We ran r2SCAN+rVV10, harmonic on cubic Cs2LiLuI6 (#225) and found that its lowest phonon frequency at cell-doubling wave vectors from r2SCAN (negative values denote imaginary modes) is -10 cm^-1, its highest Γ-point phonon frequency without LO-TO splitting (r2SCAN) is 190 cm^-1, its maximum phonon frequency (dispersion-corrected r2SCAN) is 220 cm^-1, its wavenumber of the largest-magnitude imaginary phonon at the r2SCAN level including dispersion interactions (negative by convention, 0 if none) is -12 cm^-1, its lowest ω_opt(Γ) (r2SCAN+vdW, negative if imaginary) is -12 cm^-1 and its octahedral tilt mode frequency (dispersion-corrected r2SCAN, negative if imaginary) is -12.0 cm^-1.